Calculated properties

Nb6MnAs2 (P-62m) | r²SCAN | energy above the ground-state hull 67 meV per atom | atomization energy per atom 5.67 eV/atom | total density of states (TDOS) at EF 0.53 per eV per atom | band value of the electronic specific heat coefficient 11.25 mJ/(mol K²) | theoretical density 8.45 g cm⁻³
Y2Ni4AlSi3 (P-4m2) | r²SCAN | energy above the ground-state hull 0.0 meV per atom | atomization energy per atom 5.28 eV/atom | total density of states (TDOS) at EF 0.54 per eV per atom | band value of the electronic specific heat coefficient 12.8 mJ/(mol K²) | theoretical density 5.81 g cm⁻³
LaMg2InGe (I4mm) | r²SCAN | energy above the ground-state hull 39 meV per atom | atomization energy per atom 3.25 eV/atom | total density of states (TDOS) at EF 0.42 per eV per atom | band value of the electronic specific heat coefficient 4.95 mJ/(mol K²) | theoretical density 5.10 g cm⁻³
monoclinic Rb3LiU2Se6 (C2/m) | r2SCAN+rVV10 | energy above the ground-state hull 8 meV per atom | atomization energy per atom 4.26 eV/atom | total density of states (TDOS) at EF 0.20 per eV per atom | band value of the electronic specific heat coefficient 5.5 mJ/(mol K²) | theoretical density 5.54 g cm⁻³ | spin-orbit-corrected formation energy per atom -1.579 eV/atom
orthorhombic Ca3Pd2Pt (Cmmm) | r²SCAN | energy above the ground-state hull 21 meV per atom | atomization energy per atom 4.12 eV/atom | total density of states (TDOS) at EF 0.30 per eV per atom | band value of the electronic specific heat coefficient 4.26 mJ/(mol K²) | theoretical density 6.88 g cm⁻³ | spin-orbit-corrected formation energy per atom -0.734 eV/atom
tetragonal Y2Pd4SnGe3 (P-4m2) | r²SCAN | energy above the ground-state hull 52 meV per atom | atomization energy per atom 4.74 eV/atom | total density of states (TDOS) at EF 0.52 per eV per atom | band value of the electronic specific heat coefficient 12.2 mJ/(mol K²) | theoretical density 8.20 g cm⁻³ | spin-orbit-corrected formation energy per atom -0.782 eV/atom
rhombohedral Sc4RhPd2In (R-3m) | r²SCAN | energy above the ground-state hull 41 meV per atom | atomization energy per atom 4.85 eV/atom | total density of states (TDOS) at EF 0.42 per eV per atom | band value of the electronic specific heat coefficient 7.92 mJ/(mol K²) | theoretical density 6.79 g cm⁻³
monoclinic Zr2TiFe4As4 (Pm) | r²SCAN | energy above the ground-state hull 82 meV per atom | atomization energy per atom 4.82 eV/atom | total density of states (TDOS) at EF 0.37 per eV per atom | band value of the electronic specific heat coefficient 9.7 mJ/(mol K²) | theoretical density 6.98 g cm⁻³
tetragonal Sc6MgAl (P4/mmm) | r²SCAN | energy above the ground-state hull 48 meV per atom | atomization energy per atom 3.79 eV/atom | total density of states (TDOS) at EF 1.00 per eV per atom | band value of the electronic specific heat coefficient 18.88 mJ/(mol K²) | theoretical density 2.88 g cm⁻³
monoclinic Fe4AlGe (C2/m) | r²SCAN | energy above the ground-state hull 39 meV per atom | atomization energy per atom 4.46 eV/atom | total density of states (TDOS) at EF 0.42 per eV per atom | band value of the electronic specific heat coefficient 5.94 mJ/(mol K²) | theoretical density 7.20 g cm⁻³
tetragonal La2Au3GaGe4 (P-4m2) | r²SCAN | energy above the ground-state hull 50 meV per atom | atomization energy per atom 4.26 eV/atom | total density of states (TDOS) at EF 0.23 per eV per atom | band value of the electronic specific heat coefficient 5.4 mJ/(mol K²) | theoretical density 9.69 g cm⁻³ | spin-orbit-corrected formation energy per atom -0.629 eV/atom
La3Ir2Ge3 (Cmcm) | r²SCAN | energy above the ground-state hull 37 meV per atom | atomization energy per atom 5.62 eV/atom | total density of states (TDOS) at EF 0.64 per eV per atom | band value of the electronic specific heat coefficient 12.08 mJ/(mol K²) | theoretical density 9.17 g cm⁻³ | spin-orbit-corrected formation energy per atom -0.913 eV/atom
Ba3Mn2ScO9 (P-3m1) | r2SCAN+U | energy above the ground-state hull 63 meV per atom | total density of states (TDOS) at EF 0.30 per eV per atom | band value of the electronic specific heat coefficient 10.8 mJ/(mol K²) | theoretical density 6.17 g cm⁻³
orthorhombic Mg8RuAg2 (Immm) | r²SCAN | energy above the ground-state hull 50 meV per atom | atomization energy per atom 2.42 eV/atom | total density of states (TDOS) at EF 0.34 per eV per atom | band value of the electronic specific heat coefficient 8.7 mJ/(mol K²) | theoretical density 4.03 g cm⁻³
tetragonal CoRh4Zn2Sn (P4/mmm) | r²SCAN | energy above the ground-state hull 53 meV per atom | atomization energy per atom 4.45 eV/atom | total density of states (TDOS) at EF 0.27 per eV per atom | band value of the electronic specific heat coefficient 5.12 mJ/(mol K²) | theoretical density 10.68 g cm⁻³ | spin-orbit-corrected formation energy per atom -0.357 eV/atom
Ti5MnIr6 (P2/m) | r²SCAN | energy above the ground-state hull 7 meV per atom | atomization energy per atom 6.67 eV/atom | total density of states (TDOS) at EF 0.65 per eV per atom | band value of the electronic specific heat coefficient 18.5 mJ/(mol K²) | theoretical density 13.59 g cm⁻³ | spin-orbit-corrected formation energy per atom -0.883 eV/atom